{"compound": "InGa₃As₄", "space_group": "No. 115", "method": "GGA-PBEsol", "unit-cell volume [Å³]": 191.9, "number of formula units Z": 1}
{"compound": "La₂SiO", "space_group": "No. 129", "method": "r²SCAN", "unit-cell volume [Å³]": 196.2, "number of formula units Z": 2}
{"compound": "Sc2IrGa", "space_group": "P4/mmm", "method": "r²SCAN", "unit-cell volume (Z = 1) [Å³]": 70.44}
{"compound": "CaIrPN", "space_group": "No. 129", "method": "r²SCAN", "unit-cell volume (8 atoms) [Å³]": 121.0}
{"compound": "Na₂Li₂SrP₂", "space_group": "No. 166", "method": "GGA-PBEsol", "unit-cell volume (hexagonal axes, 21 atoms) [Å³]": 429.4}
{"compound": "Ga₂PSb", "space_group": "No. 160", "method": "DFT-LDA", "unit-cell volume (hexagonal axes) [Å³]": 283.1, "number of formula units Z": 3}
{"compound": "Ni₄AgAl₅", "space_group": "No. 123", "method": "r²SCAN", "unit-cell volume (10 atoms) [Å³]": 126.2}
{"compound": "PtTiN₂", "space_group": "No. 166", "method": "PET-OMat-S (machine-learned potential)", "unit-cell volume (hexagonal axes, Z = 3) [Å³]": 126.6}
{"compound": "Co₃PtPdNi₇", "space_group": "No. 69", "method": "r²SCAN", "unit-cell volume (Z = 8) [Å³]": 1107, "volume per atom [Å³]": 11.53}
{"compound": "Sc3IrAl3Si2", "space_group": "P-62m", "method": "r²SCAN", "unit-cell volume [Å³]": 153.5, "number of formula units Z": 1, "volume per atom [Å³]": 17.05}
{"compound": "AuCd₄", "space_group": "No. 164", "method": "r²SCAN", "unit-cell volume [Å³]": 103.7, "number of formula units Z": 1}
{"compound": "GaAlPSb", "space_group": "No. 156", "method": "r²SCAN", "unit-cell volume (4 atoms) [Å³]": 98.90}
{"compound": "KNaMnO2", "space_group": "Cccm", "method": "PBE+U", "unit-cell volume (Z = 8) [Å³]": 654.0}
{"compound": "Sn₃As₄", "space_group": "No. 220", "method": "r²SCAN", "unit-cell volume (Z = 4) [Å³]": 777.2}
{"compound": "AuZnIn", "space_group": "F-43m", "method": "PET-OMAD-S (machine-learned potential)", "unit-cell volume [Å³]": 246.3, "number of formula units Z": 4}
{"compound": "C10H8Dy2N4O14S", "space_group": "C2/c", "method": "r2SCAN+rVV10", "unit-cell volume [Å³]": 1679, "number of atoms in the cell": 156}